Rb3MnNp2Te6 [C2/m] by r2SCAN+rVV10 => spin polarisation of the current 100 %